| Compound | Space group | Functional | Result |
|---|---|---|---|
| Na2PdO3 | C2/m | r2SCAN | unit cell volume 264.5 Å³; number of atoms in the cell 24 |
| Rb2AgCuTe2 | P-6m2 | PET-MAD-S 1.6+D3(BJ) (machine-learned potential) | unit cell volume (6 atoms) 191.1 Å³ |
| MgPbSn₂Te₄ | Cmmm | r2SCAN | unit cell volume (16 atoms) 502.8 Å³; volume per atom 31.43 Å³ |
| Zr2MoAu | P4/mmm | PBEsol | unit cell volume (4 atoms) 74.50 Å³ |
| Y₂ZrCu₃ | P-3m1 | r2SCAN | unit cell volume 117.1 Å³; number of atoms in the cell 6; volume per atom 19.51 Å³ |
| In5NAs4 | R3m | r2SCAN | unit cell volume (hexagonal axes, Z = 3) 772.8 Å³ |
| YRuP | P63/mmc | r2SCAN | unit cell volume (Z = 2) 112.5 Å³ |
| In₂MnO₅ | Cmc2₁ | PBE+U | unit cell volume (Z = 4) 431.4 Å³ |